Calculated properties

1. rhombohedral Ga$_4$P$_3$N (space group R3m): r2SCAN unit cell volume (hexagonal axes, 24 atoms) 431.4 Å³
2. hexagonal CoWP$_2$ (space group P6$_3$/mmc): r2SCAN+rVV10 conventional cell volume 103.8 Å³, number of atoms in the cell 8